Computed values

Compound & Space group & Method & Result \\
\hline
Ni$_{5}$PtZn$_{2}$ & Cmmm & r²SCAN & N(E$_{F}$) with SOC 0.65 per eV per atom; cohesive energy including spin-orbit coupling 4.03 eV per atom \\
GdSbSe & P4/nmm & r²SCAN+rVV10 & N(E$_{F}$) with SOC 0.016 per eV per atom \\
La$_{3}$Pt$_{7}$Cu$_{2}$ & R$\bar{3}$m & r²SCAN & N(E$_{F}$) with SOC 0.56 per eV per atom; cohesive energy including spin-orbit coupling 5.55 eV per atom \\
Ba3Pd2Sn4 & C2/m & r²SCAN & N(E$_{F}$) with SOC 0.50 per eV per atom \\
YHfIr$_{2}$ & P4/mmm & r²SCAN & N(E$_{F}$) with SOC 0.56 per eV per atom; cohesive energy including spin-orbit coupling 6.67 eV per atom \\
Ca$_{2}$RhPt$_{3}$ & R$\bar{3}$m & r²SCAN & N(E$_{F}$) with SOC 0.37 per eV per atom; cohesive energy including spin-orbit coupling 5.05 eV per atom \\
BaPd3Au9 & C2/m & r²SCAN & N(E$_{F}$) with SOC 0.34 per eV per atom \\
BiPdTe & Pmn21 & r²SCAN+rVV10 & N(E$_{F}$) with SOC 0.53 per eV per atom \\
Hf6BSb2 & P-62m & r²SCAN & N(E$_{F}$) with SOC 0.27 per eV per atom \\
TiPt$_{2}$Zn & I4/mmm & r²SCAN & N(E$_{F}$) with SOC 0.14 per eV per atom; cohesive energy including spin-orbit coupling 4.99 eV per atom \\
La$_{5}$ZnSn$_{3}$ & P6$_{3}$/mcm & r²SCAN & N(E$_{F}$) with SOC 0.75 per eV per atom \\
EuPd$_{2}$Pt$_{3}$ & P6/mmm & r²SCAN & N(E$_{F}$) with SOC 1.43 per eV per atom \\
Co$_{2}$RhTe$_{6}$ & C2/m & r²SCAN & N(E$_{F}$) with SOC 0.25 per eV per atom \\
FeNbTe$_{2}$ & P2$_{1}$/c & r²SCAN+rVV10 & N(E$_{F}$) with SOC 0.28 per eV per atom \\
NiMnNp2S5 & Cmc21 & r²SCAN & N(E$_{F}$) with SOC 0.58 per eV per atom \\
Yb$_{3}$Pt$_{4}$ & R$\bar{3}$ & r²SCAN & N(E$_{F}$) with SOC 2.28 per eV per atom \\
HfTi$_{2}$Nb$_{3}$ & P$\bar{1}$ & r²SCAN & N(E$_{F}$) with SOC 1.33 per eV per atom; cohesive energy including spin-orbit coupling 5.68 eV per atom \\
Zr$_{2}$TaSe$_{6}$ & C2/m & r²SCAN+rVV10 & N(E$_{F}$) with SOC 0.31 per eV per atom \\
BaEuHgTe3 & Cmcm & r²SCAN+rVV10 & N(E$_{F}$) with SOC 0.40 per eV per atom \\
Pd$_{2}$Tl & Pnma & r²SCAN & N(E$_{F}$) with SOC 0.43 per eV per atom \\
Cu5Te2Se2 & C2/m & r²SCAN & N(E$_{F}$) with SOC 0.63 per eV per atom \\
HfTi$_{2}$ & P6/mmm & r²SCAN & N(E$_{F}$) with SOC 0.57 per eV per atom; cohesive energy including spin-orbit coupling 5.13 eV per atom \\
Ba$_{8}$Au$_{5}$Ge & I$\bar{4}$ & r²SCAN & N(E$_{F}$) with SOC 0.75 per eV per atom \\
Ag$_{4}$Au$_{7}$Al & P$\bar{3}$m1 & r²SCAN & N(E$_{F}$) with SOC 0.28 per eV per atom \\
Y$_{4}$RuAu$_{3}$ & P4/mmm & r²SCAN & N(E$_{F}$) with SOC 0.57 per eV per atom \\
Ca$_{4}$PdPt & P4/mmm & r²SCAN & N(E$_{F}$) with SOC 0.29 per eV per atom \\
Rb$_{2}$CaNpO$_{6}$ & Fm$\bar{3}$m & r²SCAN & N(E$_{F}$) with SOC 0.81 per eV per atom \\
PdAg$_{2}$Au & I4/mmm & r²SCAN & N(E$_{F}$) with SOC 0.29 per eV per atom \\
Pd$_{4}$Au$_{4}$Sn & I4/mmm & r²SCAN & N(E$_{F}$) with SOC 0.38 per eV per atom \\
WIr$_{2}$ & Cmcm & r²SCAN & N(E$_{F}$) with SOC 0.62 per eV per atom; cohesive energy including spin-orbit coupling 7.05 eV per atom \\
La$_{4}$Ir$_{4}$Ge$_{3}$ & C2/c & r²SCAN & N(E$_{F}$) with SOC 0.32 per eV per atom \\
Rb$_{3}$U$_{2}$PuS$_{6}$ & C2/m & r²SCAN+rVV10 & N(E$_{F}$) with SOC 0.23 per eV per atom \\